Formula & Space group & System & Functional & Remark & Result & experimental value \\
\hline
InAlS$_{3}$ (indium aluminum sulfide) & No. 161 & - & r²SCAN & - & lowest zone-center optical phonon frequency (negative if imaginary) 87.95 cm^-1; mean coefficient of linear thermal expansion at room temperature 9.391 ppm/K; Grüneisen coefficient at a temperature of 300 K 1.343; isobaric heat capacity at room temperature 112.80 J/(mol K); entropy at 298.15 K 133.30 J/(mol K) & - \\
Hf$_{4}$Ru$_{5}$Al intermetallic & No. 123 & - & r²SCAN & - & energy above the convex hull 10 meV atom⁻¹; cohesive energy per atom 6.90 eV/atom; DOS at the Fermi level 0.19 per eV per atom; bare electronic specific heat coefficient γ 4.5 mJ/(mol K²); theoretical density 12.79 g/cc; formation energy per atom including spin-orbit coupling -0.854 eV/atom & - \\
CaThB$_{8}$ (calcium thorium boride) & No. 65 & - & r²SCAN & - & energy above the convex hull 0.0 meV atom⁻¹; cohesive energy per atom 6.32 eV/atom; DOS at the Fermi level 0.16 per eV per atom; bare electronic specific heat coefficient γ 3.8 mJ/(mol K²); theoretical density 5.61 g/cc; formation energy per atom including spin-orbit coupling -0.564 eV/atom & - \\
LaMnNi$_{4}$ intermetallic & No. 65 & - & r²SCAN & - & energy above the convex hull 19 meV atom⁻¹; cohesive energy per atom 4.55 eV/atom; DOS at the Fermi level 0.63 per eV per atom; bare electronic specific heat coefficient γ 8.82 mJ/(mol K²); theoretical density 8.03 g/cc & - \\
Rh$_{6}$Ni$_{5}$ intermetallic & No. 2 & - & PBEsol+DMFT & - & Sommerfeld coefficient γ 67.50 mJ/(mol K²) & - \\
CoBe & Pm-3m & - & PBEsol+DMFT at 600 K with a fixed double counting & - & share of the density of states projected onto magnetic ions at the poorer gap edge in dynamical mean-field theory (0 if there is no gap or a wide band sets it) 0.00 %; electronic heat capacity coefficient by DMFT 9.02 mJ/(mol K²) & - \\
a-Hf$_{0.79}$Si$_{0.21}$O$_{1.797}$N$_{0.135}$ & - & - & r2SCAN+rVV10 & a learned potential made the glass & phonon contribution to the entropy at room temperature 2.30 k_B per atom; zero-point energy per atom 75.4 meV atom⁻¹ & - \\
ScPd$_{8}$Sb$_{2}$ (scandium palladium antimonide) & No. 71 & - & r²SCAN & - & energy above the convex hull 30 meV atom⁻¹; cohesive energy per atom 4.39 eV/atom; DOS at the Fermi level 0.33 per eV per atom; bare electronic specific heat coefficient γ 8.6 mJ/(mol K²); theoretical density 10.22 g/cc; formation energy per atom including spin-orbit coupling -0.572 eV/atom & - \\
Mn$_{2}$Cu$_{5}$Au$_{5}$ intermetallic & No. 12 & - & r²SCAN & - & energy above the convex hull 43 meV atom⁻¹; cohesive energy per atom 3.71 eV/atom; DOS at the Fermi level 0.32 per eV per atom; bare electronic specific heat coefficient γ 9.1 mJ/(mol K²); theoretical density 13.32 g/cc; formation energy per atom including spin-orbit coupling -0.136 eV/atom & - \\
LaIrSn intermetallic & No. 189 & - & r²SCAN & - & energy above the convex hull 0.0 meV atom⁻¹; cohesive energy per atom 5.66 eV/atom; DOS at the Fermi level 0.70 per eV per atom; bare electronic specific heat coefficient γ 4.98 mJ/(mol K²); theoretical density 10.8 g/cc; formation energy per atom including spin-orbit coupling -0.870 eV/atom & - \\
CoNi4Be5 & R-3m & double counting: fixed, bands: r2scan, kelvin: 600 & r2SCAN+DMFT at 600 K with a fixed double counting & - & share of the density of states projected onto magnetic ions at the poorer gap edge in dynamical mean-field theory (0 if there is no gap or a wide band sets it) 0.00 %; electronic heat capacity coefficient by DMFT 5 mJ/(mol K²) & - \\
PbMg$_{8}$Cd$_{7}$O$_{16}$ (lead magnesium cadmium oxide) & No. 2 & - & a learned potential, harmonic, on a structure that the potential relaxed and DFT didn't & - & upper-to-lower edge frequency ratio of the lowest phonon band gap (machine-learning potential, 1 if no gap) 1; E$_{ZP}$ (ML potential) 55.3 meV atom⁻¹; harmonic lattice entropy at 298 K from ML force field phonons 688 J/(mol K) & - \\
Mo$_{3}$Te$_{4}$ (molybdenum telluride) & No. 148 & - & r²SCAN & - & C$_{p}$(300 K) 170.1 J/(mol K); specific heat c at room temperature 0.213 J/g·K; electronic contribution to the heat capacity 2.1 J/(mol K) & - \\
PrRhGe$_{3}$ (praseodymium rhodium germanide) & No. 107 & - & ab initio molecular dynamics (r2SCAN, at a learned potential's melting point) & - & latent heat of melting from ab initio MD 152.0 kJ/mol; volume expansion on melting ΔV/V$_{s}$ 8.7 %; volume per atom of the crystalline phase at the predicted melting temperature (DFT-MD) 20.64 Å^3/atom; AIMD liquid density at the calculated melting point 6.83 g/cc; average atomic diffusion coefficient in the melt at the calculated melting point (AIMD) 2.0 10⁻⁵ cm²/s; electronic density of states at the Fermi energy, N(E$_{F}$), in the molten state at the predicted melting temperature (ab initio MD) 0.52 per eV and atom & - \\
CaScMg$_{4}$ intermetallic & No. 216 & - & r²SCAN & - & energy above the convex hull 55 meV atom⁻¹; cohesive energy per atom 2.19 eV/atom; DOS at the Fermi level 0.72 per eV per atom; bare electronic specific heat coefficient γ 10.14 mJ/(mol K²); theoretical density 1.97 g/cc & - \\
AlN (aluminum nitride) & No. 216 & - & PET-OMAD-S (machine-learned potential) & - & mean coefficient of linear thermal expansion at room temperature 3.193 ppm/K; Grüneisen coefficient at a temperature of 300 K 0.764; isobaric heat capacity at room temperature 30.90 J/(mol K); entropy at 298.15 K 21.14 J/(mol K) & AlN (P63mc): heat capacity 30.8 J/(mol K) (ceramic, 95% purity, zero open porosity), standard entropy 20.17 J/(mol K) (298.15 K); AlN (phase not stated): linear thermal expansion coefficient 5.7 10⁻⁶/K (ceramic, 293 to 1273 K, liquid-phase sintered) \\
Sc$_{2}$Au$_{8}$Ga intermetallic & No. 71 & - & r²SCAN & - & energy above the convex hull 63 meV atom⁻¹; cohesive energy per atom 3.97 eV/atom; DOS at the Fermi level 0.27 per eV per atom; bare electronic specific heat coefficient γ 7.0 mJ/(mol K²); theoretical density 14.45 g/cc; formation energy per atom including spin-orbit coupling -0.506 eV/atom & - \\
amorphous 61.3Nb$_{2}$O$_{5}$-38.7TiO$_{2}$ (mol%) & - & - & r2SCAN+rVV10 & a learned potential made the glass & phonon contribution to the entropy at room temperature 2.29 k_B per atom; zero-point energy per atom 72.3 meV atom⁻¹ & - \\
YZr$_{2}$Rh intermetallic & No. 71 & - & r²SCAN & - & energy above the convex hull 106 meV atom⁻¹; cohesive energy per atom 5.63 eV/atom; DOS at the Fermi level 0.72 per eV per atom; bare electronic specific heat coefficient γ 6.76 mJ/(mol K²); theoretical density 7.02 g/cc & - \\
Nb4Mo3Ir & Pmmm & - & r²SCAN & - & energy above the convex hull 22 meV atom⁻¹; cohesive energy per atom 6.48 eV/atom; DOS at the Fermi level 0.66 per eV per atom; bare electronic specific heat coefficient γ 12.40 mJ/(mol K²); theoretical density 10.69 g/cc; formation energy per atom including spin-orbit coupling -0.269 eV/atom & - \\
Ag$_{5}$In$_{2}$Sn intermetallic & No. 139 & - & r²SCAN & - & energy above the convex hull 96 meV atom⁻¹; cohesive energy per atom 2.75 eV/atom; DOS at the Fermi level 0.29 per eV per atom; bare electronic specific heat coefficient γ 5.52 mJ/(mol K²); theoretical density 9.31 g/cc; formation energy per atom including spin-orbit coupling 0.049 eV/atom & - \\
BaPdPtGe$_{2}$ (barium palladium platinum germanide) & No. 119 & - & r²SCAN & - & energy above the convex hull 42 meV atom⁻¹; cohesive energy per atom 4.66 eV/atom; DOS at the Fermi level 0.53 per eV per atom; bare electronic specific heat coefficient γ 6.20 mJ/(mol K²); theoretical density 8.67 g/cc; formation energy per atom including spin-orbit coupling -0.730 eV/atom & - \\
B2 C1 N1 Pd2 Y2 & No. 99 & - & r²SCAN & - & energy above the convex hull 73 meV atom⁻¹; cohesive energy per atom 6.06 eV/atom; DOS at the Fermi level 0.31 per eV per atom; bare electronic specific heat coefficient γ 5.76 mJ/(mol K²); theoretical density 6.86 g/cc & - \\
FePt$_{4}$CuGa$_{2}$ intermetallic & No. 123 & - & r²SCAN & - & energy above the convex hull 49 meV atom⁻¹; cohesive energy per atom 5.09 eV/atom; DOS at the Fermi level 0.36 per eV per atom; bare electronic specific heat coefficient γ 6.72 mJ/(mol K²); theoretical density 15.19 g/cc; formation energy per atom including spin-orbit coupling -0.445 eV/atom & - \\
NiAuGa intermetallic & No. 12 & - & r²SCAN & - & energy above the convex hull 51 meV atom⁻¹; cohesive energy per atom 3.85 eV/atom; DOS at the Fermi level 0.33 per eV per atom; bare electronic specific heat coefficient γ 2.37 mJ/(mol K²); theoretical density 12.43 g/cc; formation energy per atom including spin-orbit coupling -0.224 eV/atom & - \\
DyNi2Ga3 & P6/mmm & - & r²SCAN & - & energy above the convex hull 7 meV atom⁻¹; DOS at the Fermi level 0.35 per eV per atom; bare electronic specific heat coefficient γ 4.98 mJ/(mol K²); theoretical density 8.81 g/cc & - \\
As8 Ca3 Cr1 O32 Zr4 & No. 121 & element: Cr & harmonic phonons (r2SCAN, with PBEsol+U's Born charges) & - & ratio of the frequencies just above and just below the lowest phonon gap in r2SCAN (1 for a gapless spectrum) 1.39; phonon zero-point energy computed with the r2SCAN functional 75.0 meV atom⁻¹; phonon entropy at 298 K calculated with r2SCAN 869 J/(mol K); C$_{v}$ (r2SCAN, harmonic, T = 298 K) 869 J/(mol K); average vibrational frequency of Cr (r2SCAN) 183 cm^-1; chromium mean force constant ⟨F⟩ calculated with r2SCAN 133 N/m & - \\
HfTa6Sn6 & P6/mmm & - & r²SCAN & - & energy above the convex hull 1 meV atom⁻¹; cohesive energy per atom 5.78 eV/atom; DOS at the Fermi level 0.39 per eV per atom; bare electronic specific heat coefficient γ 12.0 mJ/(mol K²); theoretical density 12.19 g/cc; formation energy per atom including spin-orbit coupling -0.121 eV/atom & - \\
Rh$_{8}$Sn intermetallic & No. 139 & (001)-oriented surface, thickness t = 5.8 Å & PBEsol+DMFT & - & Sommerfeld coefficient γ 52.722 mJ/(mol K²) & - \\
Ta$_{4}$NiGa intermetallic & No. 124 & - & r²SCAN & - & energy above the convex hull 0.0 meV atom⁻¹; cohesive energy per atom 6.84 eV/atom; DOS at the Fermi level 0.50 per eV per atom; bare electronic specific heat coefficient γ 7.14 mJ/(mol K²); theoretical density 14.6 g/cc; formation energy per atom including spin-orbit coupling -0.294 eV/atom & - \\
low-temperature V$_{3}$O$_{5}$ & - & - & r2SCAN+U & - & C$_{V}$,m at 50 K 8.8 J/(mol K); C$_{V}$,m at 100 K 43.2 J/(mol K); C$_{V}$,m at 200 K 110.4 J/(mol K); C$_{V}$,m at 298 K 147.2 J/(mol K); C$_{V}$,m at 600 K 184.0 J/(mol K); C$_{V}$,m at 1000 K 193.6 J/(mol K) & - \\
Cu$_{2}$Al$_{3}$ (Cu → Ni substitution at 2 of 8 Cu sites) & - & - & r²SCAN & - & reaction volume change ΔV/V$_{0}$ (elements → compound) 1.55 %; energy of formation ΔE$_{f}$ -0.330 eV/atom; ΔE vs. competing phases -0.021 eV/atom & - \\